compound	space group	case	theory	remark	result
Ag2SiP2	I-42d	holes	HSE06 + spin-orbit coupling	-	highest power factor over relaxation time (with a coefficient of at least 100 microvolt per K, 300 K) 2.2 ×10¹⁰ W/(m K² s); highest power factor over relaxation time (with a coefficient of at least 100 microvolt per K, 600 K) 6.6 ×10¹⁰ W/(m K² s)
CdSnSbAs	I2_12_12_1	-	DFT-HSE06	-	theoretical band gap 0.1 eV
Zr4NbC5	I4/mmm	-	DFT-r2SCAN	-	nearest neighbours (Nb–C) 2.24 Å; nearest neighbours (Zr–C) 2.29 Å
ZnCo2O4	Fd-3m	temperature: 300	DFT-HSE06	-	lattice thermal conductivity in its best direction at 300 K by the Boltzmann equation in HSE06 64.51 W/(m K); mean lattice thermal conductivity with one isotope of each element at 300 K by the Boltzmann equation in HSE06 67.46 W/(m K); share of the heat-carrying phonons' scattering that is by four-phonon collisions at 300 K by the Boltzmann equation in HSE06 3.6 %; free path beyond which half of the heat is carried at 300 K by the Boltzmann equation in HSE06 234.1 nm; lattice thermal conductivity along a at 300 K by the Boltzmann equation in HSE06 64.51 W/(m K); lattice thermal conductivity along b at 300 K by the Boltzmann equation in HSE06 64.51 W/(m K)
LaAgAs	P6_3/mmc	-	DFT-r2SCAN	-	bulk modulus 80 GPa
Ag2BiF6	C2/m	-	DFT-r2SCAN	-	Curie Weiss temperature 304 K
CsKPtP2	Cmcm	-	r2SCAN+rVV10	-	quadrupole coupling size (K) 3.29 MHz; highest NQR line (K) 1.65 MHz; field gradient Vzz (P) 4.36 ×10²¹ V/m²; field gradient's asymmetry (P) 0.56
V6Al2C	Immm	-	DFT-r2SCAN	-	shear modulus 91.2 GPa; Young's modulus 231 GPa; Poisson ratio 0.27; density 5.28 g/cm³; hydrostatic bulk modulus 165 GPa; universal anisotropy index 0.40
orthorhombic TiSi (001)/tetragonal MgF2 (110) Schottky contact	-	-	r2SCAN+rVV10 with HSE06 band edges	this method failed a lab check: a barrier's change between two metals on one substrate	electron barrier 2.39 eV; hole barrier 7.24 eV
Mg3Ga3Al	Imm2	-	DFT-r2SCAN	-	net magnetic moment 0.0 μB/atom
BaAu2GeTe2S2	C2	-	r2SCAN+rVV10	-	quadrupole coupling size (S) 20.2 MHz; highest NQR line (S) 11.6 MHz
Sc2Te3	R-3	-	r2SCAN+rVV10	-	mean electron effective mass 1.00 m_e